compound  symmetry  theory  result
Ca2Sn4Se5S  Cmmm  DFT-PBEsol  volume of the conventional unit cell 618.0 Å³; number of formula units Z 2; volume per atom 25.75 Å³
Ca$_{7}$Sc$_{16}$Se$_{32}$Ti  #12  HSEsol  unit-cell volume (112 atoms) 2731 Å³; volume per atom 24.38 Å³
La$_{2}$MgO$_{6}$Tc  #12  DFT-r2SCAN  volume of the conventional unit cell 249.4 Å³; number of formula units Z 2
TaP  P-6m2  vdW-DF-C09  volume of the unit cell 31.26 Å³; number of atoms in the cell 2
BeCo$_{3}$Hf$_{2}$  #166  DFT-r2SCAN  unit-cell volume (hexagonal axes, Z = 3) 238.3 Å³; volume per atom 13.24 Å³
PbLa2S4  I-42d  DFT-r2SCAN  unit cell volume (Z = 4) 685.2 Å³; volume per atom 24.47 Å³
ordered Ge$_{0.25}$Sn$_{0.5}$Si$_{0.25}$O$_{2}$  #12  DFT-PBE  cell volume V (24 atoms) 256.2 Å³
YbAuSb  P63mc  DFT-r2SCAN  volume of the conventional unit cell 144.5 Å³; number of formula units Z 2; volume per atom 24.08 Å³